{"formula": "Mo₂Nb₂V₃(101̄1) surface", "sg": "No. 166", "case": "film thickness 3.7 Å", "xc": "PBEsol+DMFT", "Sommerfeld coefficient γ [mJ/(mol K²)]": 33.663}
{"formula": "Ag₄Al₅Ni", "sg": "No. 156", "case": "-3% (0001) biaxial strain", "xc": "PBEsol+DMFT", "Sommerfeld coefficient γ [mJ/(mol K²)]": 9.62}
{"formula": "V6GaN", "sg": "R-3", "xc": "PBEsol+DMFT", "Sommerfeld coefficient γ [mJ/(mol K²)]": 29.808}
{"formula": "Al₅Ti₂", "sg": "No. 12", "xc": "PBEsol+DMFT", "Sommerfeld coefficient γ [mJ/(mol K²)]": 11.970}
{"formula": "NbAu", "sg": "Pmma", "xc": "PBEsol+DMFT", "Sommerfeld coefficient γ [mJ/(mol K²)]": 3.814}
{"formula": "Cu₂MgN₄W", "sg": "No. 121", "case": "-1.5% uniaxial strain parallel to [100]", "xc": "PBEsol+DMFT", "Sommerfeld coefficient γ [mJ/(mol K²)]": 9.696}
{"formula": "NbMn", "sg": "Pm-3m", "xc": "PBEsol+DMFT", "Sommerfeld coefficient γ [mJ/(mol K²)]": 1.868}
{"formula": "AuHgNi₁₀", "sg": "No. 12", "xc": "PBEsol+DMFT", "Sommerfeld coefficient γ [mJ/(mol K²)]": 234.1}